DFT results

r²SCAN+rVV10 gives ordered In0.5Ga0.5PS4 (P222, No. 16) a nearest neighbours (P–S) of 2.06 Å, a nearest neighbours (Ga–S) of 2.28 Å and a nearest neighbours (In–S) of 2.46 Å.
r²SCAN+rVV10 gives dibismuth tritelluride (Pnma, No. 62) a nearest neighbours (Bi–Te) of 2.92 Å.